Calculated properties

According to r²SCAN with HSE06 band edges, a Be atom occupying a B lattice site in w-boron nitride (remark: further charges may be stable) has a number of singly occupied orbitals in the 0 charge state of 1 and a number of singly occupied orbitals in the -1 charge state of 0.00.